First-principles data

r²SCAN run on NaWO2(PO4) in P21/c finished: average Bader volume per Na atom = 9.2 Å3, average Bader volume per W atom = 9.1 Å3, average Bader volume per P atom = 2.7 Å3, average Bader volume per O atom = 15.5 Å3
r²SCAN run on HfNbNiP in P21/m finished: minimum nickel–phosphorus bond distance d_min = 2.24 angstrom, minimum niobium–phosphorus bond distance d_min = 2.58 angstrom, minimum hafnium–nickel bond distance d_min = 2.64 angstrom
r²SCAN run on Mg2HgGe in Fm-3m finished: ΔHf = -0.14 eV/atom
r²SCAN run on Ba2Zn4AlGe3 in P-4m2 finished: DOS at the Fermi level = 0.24 per eV per atom
r²SCAN run on Zr4Co3Rh in Pm, (012) surface, ending in CoRh over 2 Zr finished: E_vac − EF = 4.01 eV
PET-OMAD-S (machine-learned potential) run on TaIrCuAl in F-43m finished: lowest optical phonon frequency at Γ (imaginary shown as negative) = 79.28 cm-1
r2SCAN+rVV10 run on F-43m CdTe(100) on Fm-3m NaF(100) finished: ideal work of separation (W_sep) = 0.315 J m⁻², minimum interfacial distance = 2.38 angstrom, interface dipole Δ = 1.50 eV
r2SCAN+rVV10 run on amorphous Ti21.4Nb8Si2.6O68 (remark: a learned potential made the glass; this method failed its lab check; its conductivities tend to be low) finished: κAF(100 K) = 0.470 W m⁻¹ K⁻¹, κAF(150 K) = 0.677 W m⁻¹ K⁻¹, κAF(200 K) = 0.828 W m⁻¹ K⁻¹, κAF(250 K) = 0.938 W m⁻¹ K⁻¹, κAF(400 K) = 1.12 W m⁻¹ K⁻¹, κAF(500 K) = 1.18 W m⁻¹ K⁻¹
r²SCAN run on K2Sn2Si2O7 in P-3m1, at 300 K finished: median mean free path of heat-carrying phonons = 20 nm, median group velocity vg of the heat carriers = 2.8 km/s, median phonon lifetime (heat-carrying modes) = 7.7 ps
r²SCAN run on La3Au5Zn6 in Immm finished: width of the photon-energy range with hyperbolic dispersion = 0.00 eV, average interband ε₂ between 800 and 2500 nm = 47
r2SCAN+U run on NiMn4O8 in C2/m finished: electric field gradient (EFG) Vzz at nickel nuclei = 2.45 ×10²¹ V/m², Ni-site field-gradient asymmetry parameter = 0.47, modulus of the nickel nuclear quadrupole coupling e²Qq/h = 9.58 MHz, highest zero-field quadrupole resonance frequency of the Ni nuclei = 4.96 MHz
r²SCAN run on Mg3ZnSn2 in Ibam finished: average interband ε₂ between 800 and 2500 nm = 15
r²SCAN run on K2BaAm2O7 in I4/mmm finished: m* of holes parallel to the (001) plane = 5.7 mₑ, hole mass parallel to the c-axis = 31 mₑ
r2SCANh run on Dy3CuSiS7 in P63 (remark: 4f moments left out) finished: total magnetic moment per atom = 0.00 μB/atom
GGA-PBEsol run on Sr4PbTe5 in I4/m finished: calculated electronic band gap = 1.79 eV
r2SCAN+SOC run on Sn2Se3 in Pnma finished: SOC-induced valence-band spin splitting = 0.00 meV, valence-band spin-splitting coefficient α = 0.00 eV Å, spin-splitting energy ΔE (CB) = 0.00 meV, SOC-induced spin-splitting parameter α (conduction band) = 0.00 eV Å
r²SCAN run on Nb2Ni4Zn3 in P-3m1 finished: average interband ε₂ between 800 and 2500 nm = 29
GGA-PBEsol run on MgAl2O4 in Cmcm finished: calculated min. direct gap = 5.074 eV
r²SCAN run on Eu6IO12 in R-3 finished: average Eu Bader charge = 2.00 e, average I Bader charge = 3.56 e, average O Bader charge = -1.30 e
HSE06+SOC run on InGaAlSb3 in Imm2, electrons in the conduction band finished: maximum power factor divided by relaxation time at 300 K = 14 ×10¹⁰ W/(m K² s), maximum power factor divided by relaxation time at 600 K = 34 ×10¹⁰ W/(m K² s), maximum power factor divided by relaxation time at 900 K = 58 ×10¹⁰ W/(m K² s)
r²SCAN run on TaMnRuGe in F-43m finished: total magnetic moment per atom = 0.00 μB/atom
r²SCAN run on In5GaP6 in P3m1, -2% biaxial strain in the (0001) plane finished: mean atomic volume = 24.1 Å^3/atom
r²SCAN run on CaGe3 in I4/mmm finished: temperature coefficient of resistivity at 300 K = 0.35 % per K, electrical resistivity at 77 K = 10 micro-ohm cm, electrical resistivity ρ at 300 K of a 8 nm wire oriented along the most favourable of the three axes = 52 micro-ohm cm, current-weighted electron mean free path at 300 K = 3.4 nm, transport relaxation time τtr (Drude model, 300 K) = 4.1 fs, electronic heat conductivity λe at 300 K by the Wiedemann–Franz–Lorenz law = 14 W m⁻¹ K⁻¹
r²SCAN run on ZnBeSe2 in Pmn21, at 300 K finished: phonon frequency at which cumulative κ_lat reaches 50% of the total = 49 cm-1, phonon frequency at which cumulative κ_lat reaches 90% of the total = 128 cm-1